compound & symmetry & method & result \\
\hline
SrAg2Ga & P63/mmc & r²SCAN & 4d-projected electron count per Ag site in the occupied bands 9.8; occupied Ag 4d band center relative to the Fermi level -5.19 eV; 4s-projected electron count per Ga site in the occupied bands 1.5; occupied Ga 4s band center relative to the Fermi level -6.41 eV; 4p-projected electron count per Ga site in the occupied bands 3.0; occupied Ga 4p band center relative to the Fermi level -2.20 eV \\
lanthanum yttrium gallium nitride (La$_{2}$YGaN) & P4/mmm & r²SCAN & 4s-projected electron count per Ga site in the occupied bands 1.2; occupied Ga 4s band center relative to the Fermi level -5.72 eV; 4p-projected electron count per Ga site in the occupied bands 2.3; occupied Ga 4p band center relative to the Fermi level -1.29 eV; 2p-projected electron count per N site in the occupied bands 4.0; occupied N 2p band center relative to the Fermi level -3.40 eV \\
Au-In-Sn compound Au$_{4}$InSn$_{12}$ & Im$\bar{3}$ & r²SCAN & 5s-projected electron count per Sn site in the occupied bands 1.6; occupied Sn 5s band center relative to the Fermi level -6.99 eV; 5p-projected electron count per Sn site in the occupied bands 2.5; occupied Sn 5p band center relative to the Fermi level -2.90 eV \\
Hf$_{4}$In$_{2}$CP & P$\bar{3}$m1 & r²SCAN & 5d-projected electron count per Hf site in the occupied bands 3.0; occupied Hf 5d band center relative to the Fermi level -2.71 eV; 5s-projected electron count per In site in the occupied bands 1.2; occupied In 5s band center relative to the Fermi level -5.41 eV; 5p-projected electron count per In site in the occupied bands 2.2; occupied In 5p band center relative to the Fermi level -2.48 eV \\
Zr-Ag-In compound Zr$_{2}$AgIn$_{5}$ & Pbam & r²SCAN & 5p-projected electron count per In site in the occupied bands 2.1; occupied In 5p band center relative to the Fermi level -3.61 eV \\
Ti-V-Ir compound Ti$_{3}$VIr$_{2}$ & P$\bar{3}$m1 & r²SCAN & 3d-projected electron count per Ti site in the occupied bands 2.9; occupied Ti 3d band center relative to the Fermi level -2.43 eV; 3d-projected electron count per V site in the occupied bands 4.0; occupied V 3d band center relative to the Fermi level -1.41 eV; 5d-projected electron count per Ir site in the occupied bands 7.9; occupied Ir 5d band center relative to the Fermi level -3.83 eV \\
tugtupite (Na$_{4}$BeAlSi$_{4}$O$_{12}$Cl) & - & r²SCAN & 3p-projected electron count per Al site in the occupied bands 0.7; aluminum 3p band centre (filled states only, valence band top at zero) -3.55 eV; 3p-projected electron count per Si site in the occupied bands 0.9; silicon 3p band centre (filled states only, valence band top at zero) -4.17 eV; 2p-projected electron count per O site in the occupied bands 5.2; oxygen 2p band centre (filled states only, valence band top at zero) -2.42 eV \\
Sr-Cu-Al compound Sr$_{2}$CuAl & Amm2 & r²SCAN & 3d-projected electron count per Cu site in the occupied bands 9.8; occupied Cu 3d band center relative to the Fermi level -2.98 eV; 3p-projected electron count per Al site in the occupied bands 3.3; occupied Al 3p band center relative to the Fermi level -1.46 eV \\
La-Ir-Sn compound LaIrSn$_{2}$ & Immm & r²SCAN & 5s-projected electron count per Sn site in the occupied bands 1.4; occupied Sn 5s band center relative to the Fermi level -7.56 eV; 5p-projected electron count per Sn site in the occupied bands 2.6; occupied Sn 5p band center relative to the Fermi level -2.84 eV \\
calcium magnesium vanadium fluoride (CaMgVF$_{6}$) & P$\bar{3}$1c & r²SCAN+U & 3d-projected electron count per V site in the occupied bands 3.4; vanadium 3d band centre (filled states only, valence band top at zero) -0.75 eV; 2p-projected electron count per F site in the occupied bands 5.8; fluorine 2p band centre (filled states only, valence band top at zero) -6.25 eV \\
silver iron molybdenum oxide (AgFe$_{2}$Mo$_{3}$O$_{12}$) & P$\bar{1}$ & r²SCAN+U & 4d-projected electron count per Ag site in the occupied bands 9.9; silver 4d band centre (filled states only, valence band top at zero) -2.38 eV; 3d-projected electron count per Fe site in the occupied bands 5.8; iron 3d band centre (filled states only, valence band top at zero) -5.50 eV; 4d-projected electron count per Mo site in the occupied bands 3.4; molybdenum 4d band centre (filled states only, valence band top at zero) -5.84 eV \\
terbium ruthenium silicide (TbRuSi) & Pnma & r²SCAN & 5d-projected electron count per Tb site in the occupied bands 2.2; occupied Tb 5d band center relative to the Fermi level -2.40 eV; 4d-projected electron count per Ru site in the occupied bands 7.5; occupied Ru 4d band center relative to the Fermi level -2.25 eV; 3p-projected electron count per Si site in the occupied bands 2.7; occupied Si 3p band center relative to the Fermi level -3.17 eV \\